Computed values

## I-42d CuInS2(110) on I-42d CuAlSe2(110), fit 2
hybrid DFT (HSE06) results
remark: this method missed its lab check
conduction offset (film less substrate): -1.18 eV

## ordered Ga0.8Al0.2Sb0.4As0.6 in R3m, no. 160
DFT (r2SCAN) results
formation energy: -0.34 eV/atom

## half-Heusler ZnNiSb
DFT (r2SCAN) results
phonon energy below which half of the resistivity at 77 K lies: 15 meV

## Ba4As2O(001)/ZnO(10-10) interface
r²SCAN+rVV10 with HSE06 band edges results
valence offset (film less substrate): 1.88 eV
conduction offset (film less substrate): 0.493 eV

## RuAl(110) contact to 1L MoSe2
r²SCAN+rVV10 with HSE06 band edges results
remark: this method failed a lab check: a barrier's change between two contacts, against spectra
electron barrier: 0.81 eV
hole barrier: 0.995 eV

## MnCrV3 in Cmcm, no. 63
DFT (r2SCAN) results
mean Bader basin volume (V): 11.5 Å³
mean Bader basin volume (Cr): 13.4 Å³
mean Bader basin volume (Mn): 14.7 Å³

## C14H18Cl2N2Pt in P21/c, no. 14
r²SCAN+rVV10 results
field gradient Vzz (N): -3.12 ×10²¹ V/m²
field gradient's asymmetry (N): 0.18
quadrupole coupling size (N): 1.54 MHz
highest NQR line (N): 1.23 MHz
field gradient Vzz (Cl): 21.2 ×10²¹ V/m²
field gradient's asymmetry (Cl): 0.12

## I-42d AgAlS2(101) on R3m InGaZnO4(11-20)
r²SCAN+rVV10 results
work of separation: 1.20 J/m²
shortest distance across: 1.69 Å
interface dipole: 1.29 eV

## C8H7NSe2 in P21, no. 4
rVV10 results
formation energy: 0.02 eV/atom

## Zn5Ir2 in C2/c, no. 15
DFT (r2SCAN) results
width of hyperbolic range: 0.00 eV
mean interband ε2 from 800 to 2500 nm: 37

## ReBa2NaO6 in Fm-3m, no. 225, (111) facet, top layer a half-occupied layer of Na, then Ba
DFT (r2SCAN) results
outer atoms move out from slab middle (Na): -0.11 Å

## Zr3SiSe3 in I4132, no. 214
DFT (r2SCAN) results
nearest neighbours (Zr–Si): 2.64 Å
nearest neighbours (Zr–Se): 2.74 Å

## Hf3ZnAl3 in C2/m
DFT (r2SCAN) results
permittivity at 633 nm (ε1): 2.7
permittivity at 633 nm (ε2): 18

## I4/mmm Sr2TiO4(110) on P21/c La2SiO5(100)
r²SCAN+rVV10 results
work of separation: 1.23 J/m²
shortest distance across: 2.00 Å
interface dipole: 1.22 eV

## V8C2N in C2/m, no. 12
DFT (r2SCAN) results
interband ε2 (3 eV): 20
interband ε2 (5 eV): 8.5

## C18H30O24Zn3 in C2, no. 5
hybrid DFT (HSE06) results
calculated least direct gap: 4.46 eV
calculated band gap with spin-orbit coupling: 4.40 eV